RuTi$_{2}$Hf [P4/mmm, tetragonal]; r²SCAN; resistivity times mean free path, ρλ (in the basal plane) 8.465 10⁻¹⁶ Ω m²; resistivity times mean free path, ρλ (along c) 13.90 10⁻¹⁶ Ω m²
Pt2Cu [I4/mmm]; r²SCAN; resistivity times mean free path, ρλ (in the basal plane) 5.272 10⁻¹⁶ Ω m²; resistivity times mean free path, ρλ (along c) 7.938 10⁻¹⁶ Ω m²
Ag$_{2}$LaSrAs$_{2}$ [P-3m1, trigonal]; GGA-PBEsol; resistivity times mean free path, ρλ (in the basal plane) 22.73 10⁻¹⁶ Ω m²; resistivity times mean free path, ρλ (along c) 71.59 10⁻¹⁶ Ω m²; Poisson's ratio (Hill average) 0.274; longitudinal speed of sound in a polycrystal 4.048 km/s; transverse speed of sound in a polycrystal 2.259 km/s; elastic Debye temperature 261.0 K
CaAuZn2 [R3m]; r²SCAN; resistivity times mean free path, ρλ (in the basal plane) 9.292 10⁻¹⁶ Ω m²; resistivity times mean free path, ρλ (along c) 17.96 10⁻¹⁶ Ω m²
Y$_{3}$La [P-6m2, hexagonal]; r²SCAN; resistivity times mean free path, ρλ (in the basal plane) 19.29 10⁻¹⁶ Ω m²; resistivity times mean free path, ρλ (along c) 12.50 10⁻¹⁶ Ω m²
VRuGa [I4mm]; r²SCAN; resistivity times mean free path, ρλ (in the basal plane) 15.56 10⁻¹⁶ Ω m²; resistivity times mean free path, ρλ (along c) 21.05 10⁻¹⁶ Ω m²
W$_{2}$Si [P-3m1, trigonal], on the lattice of W2Al; BEEF-vdW; resistivity times mean free path, ρλ (in the basal plane) 7.209 10⁻¹⁶ Ω m²; resistivity times mean free path, ρλ (along c) 5.276 10⁻¹⁶ Ω m²
CuAg$_{2}$ [I4/mmm, tetragonal]; GGA-PBEsol; resistivity times mean free path, ρλ (in the basal plane) 8.234 10⁻¹⁶ Ω m²; resistivity times mean free path, ρλ (along c) 8.360 10⁻¹⁶ Ω m²